Simulation summary

We ran r2SCAN on CdBeSe$_{2}$ (P$\bar{4}$m2) and found that its energy above the convex hull is 78 meV/atom, its cohesive energy E$_{c}$ is 3.26 eV atom⁻¹ and its theoretical density is 5.16 g/cm³.
When AsTeSe3 (P21/m) is calculated with r2SCAN + spin-orbit coupling (remark: The undoped crystal's own electrons and holes change the coefficient by 10 μV/K or more up to 10²¹ per cm³ at 300 K, up to 10²¹ at 600 K and up to 10²¹ at 900 K, and the second set's often at heavier doping and lower temperature too. Those values, of which some even have their sign reversed, hang on the overlap, and on giving electrons and holes the same relaxation time. r2SCAN can close a real gap. HSE06 gives these bands no gap), the intrinsic conductivity per relaxation time σ/τ at 300 K along the least conductive axis is 8.9 ×10¹⁸ per Ω m s, the intrinsic conductivity per relaxation time σ/τ at 600 K along the least conductive axis is 9.3 ×10¹⁸ per Ω m s and the intrinsic conductivity per relaxation time σ/τ at 900 K along the least conductive axis is 9.8 ×10¹⁸ per Ω m s.
We ran r2SCAN on a random alloy of Cu2Cd0.25Mn0.75SnS4 (I-42m) and found that its formation energy is -0.6 eV atom⁻¹.
We ran r2SCAN on CaMg$_{5}$ (P6/mmm) and found that its elastic stiffness constant C$_{11}$ is 62.6 GPa, its elastic stiffness constant C$_{12}$ is 21.7 GPa, its elastic stiffness constant C$_{13}$ is 12.5 GPa, its elastic stiffness constant C$_{33}$ is 80.7 GPa and its elastic stiffness constant C$_{44}$ is 24.5 GPa.
When C5H6N2O2S (P-1) is calculated with r2SCAN+rVV10, the VB1–VB2 splitting is 0.01 eV.
We ran PET-OMat-S+D3(BJ) (machine-learned potential) on Sc$_{2}$GaAl$_{3}$P$_{6}$ (P31m) and found that its mean atomic volume is 22 Å^3/atom.
When Mg$_{4}$PdAu$_{3}$ (R$\bar{3}$m) is calculated with r2SCAN, the theoretical electronic band gap is 0.0 eV.
We ran r2SCAN+rVV10 on La$_{3}$MnGaSe$_{7}$ (P6$_{3}$) and found that its Pugh's ductility index (B/G) is 2.10, its longitudinal sound velocity v$_{L}$ is 3.85 km s⁻¹, its shear-wave speed c$_{s}$ is 2.08 km s⁻¹, its mean sound speed is 2.32 km s⁻¹, its Debye temperature is 234 K and its minimum phonon thermal conductivity is 0.51 W/mK.
We ran r2SCAN with HSE06 band edges on Ni at the Zn position in BaZnPF (P4/nmm) (in the growth regime where the defect forms most readily) and found that its energy of formation for net charge 0 with the electron chemical potential at the VBM is 0.89 eV, its energy of formation for net charge -1 with the electron chemical potential at the VBM is 1.89 eV and its energy of formation for net charge -2 with the electron chemical potential at the VBM is 3.30 eV.
When zinc-blende MgO is calculated with PET-OMAD-S (machine-learned potential), the compression modulus is 118 GPa. Experiment gives MgO (phase not stated) a bulk modulus of 160 GPa (single crystal, adiabatic, Birch-Murnaghan fit, shock-wave Hugoniot).
We ran r2SCAN+rVV10 on BiIn$_{2}$Te$_{3}$ (Immm) and found that its shear modulus is 18.6 GPa, its E-modulus is 48.8 GPa, its lateral contraction ratio ν is 0.31, its theoretical density is 7.23 g/cm³, its inverse volume compressibility is 43.4 GPa and its universal anisotropy index A^U is 2.0.
When KGeSb (R-3m) is calculated with r2SCAN+rVV10, the mean atomic volume is 32 Å^3/atom.
When CB electrons in LaAgTiO$_{4}$ (P4/nmm) is calculated with r2SCAN + spin-orbit coupling, the Seebeck coefficient (1e+18 cm⁻³ doping, 300 K) is -465 μV/K, the Seebeck coefficient (1e+19 cm⁻³ doping, 300 K) is -271 μV/K and the Seebeck coefficient (1e+20 cm⁻³ doping, 300 K) is -105 μV/K.
We ran r2SCAN on Co$_{3}$Sn$_{2}$Se$_{2}$ (R$\bar{3}$m) and found that its colour parameter L* is 73, its a* value is 0.00, its b* (CIELAB color) is 0.00 and its CIELAB chroma C* is 0.00.
When Hf$_{3}$Si$_{2}$ (P4/mbm) is calculated with r2SCAN+SOC, the mean atomic volume is 18 Å^3/atom.
We ran r2SCAN on KRu(PO$_{4}$)$_{2}$ (P$\bar{1}$) and found that its potassium electric field gradient (V$_{zz}$) is -1.94 ×10²¹ V/m², its asymmetry parameter η of the K EFG tensor is 0.17, its magnitude of the K quadrupole coupling constant is 2.82 MHz, its maximum potassium nuclear quadrupole resonance (NQR) frequency is 1.42 MHz, its ruthenium electric field gradient (V$_{zz}$) is 2.65 ×10²¹ V/m² and its asymmetry parameter η of the Ru EFG tensor is 0.56.